Computed values

r²SCAN+rVV10 run on rubidium hafnium sulfide RbHf4S8 (space group R-3m) finished: magnetic moment = 0.00 μB per formula unit